First-principles data

At the phonons alone in r²SCAN, at 300 K level, Ti6AlC4 [Cmcm] shows an electronic mean free path ℓ at T = 300 K calculated with r²SCAN of 6.5 nm. According to phonons alone in r²SCAN, at 300 K, Sc<sub>4</sub>ZrN<sub>4</sub> [C2/m] has an electronic mean free path ℓ at T = 300 K calculated with r²SCAN of 11.2 nm.